Computed values

Cd6ZnS2Se5 in R3m, neutral Cd vacancy (site 1 of 6), 42-atom cell | r²SCAN+D4 (remark: doubtful: the moment doesn't fit the electron count, so bands are partly filled on this k-mesh) | net spin moment of the cell 0.780 μB | largest spin moment on one atom 0.124 μB
orthorhombic VNbO4 in Pmma, W_{Nb}, 1-in-4 replacement | OFR2 | net spin moment of the cell 7 μB | largest spin moment on one atom 1.634 μB
YSeF in P21/m, P substituting for Se (site 1 of 4), 6.25% P | DFT-r2SCAN | net spin moment of the cell 1 μB | largest spin moment on one atom 0.557 μB
orthorhombic CaCuPtO4 in Imma, Ag_{Cu}, 1-in-4 replacement | WC (remark: doubtful: the moment doesn't fit the electron count, so bands are partly filled on this k-mesh) | net spin moment of the cell 2.995 μB | largest spin moment on one atom 0.517 μB
rhombohedral lanthanum gallate, Ag_{Ga}, 1-in-8 replacement | MS-PBEl | net spin moment of the cell 2 μB | largest spin moment on one atom 0.754 μB
triclinic Y6NiBr10 in P-1, Se_{Br} (site 4 of 5), 1-in-20 replacement | DFT-r2SCAN | net spin moment of the cell 1 μB | largest spin moment on one atom 0.076 μB
Ruddlesden–Popper Sr3Ti2O7 in I4/mmm, W substituting for Sr (12-fold site), 1 in 12 | r²SCAN+rVV10 (remark: doubtful: the moment doesn't fit the electron count, so bands are partly filled on this k-mesh) | net spin moment of the cell 3.556 μB | largest spin moment on one atom 1.604 μB
H6CoN2Cl2 in Imma, neutral N-on-Cl antisite, 44-atom cell | MS-PBEl | net spin moment of the cell 6 μB | largest spin moment on one atom 1.529 μB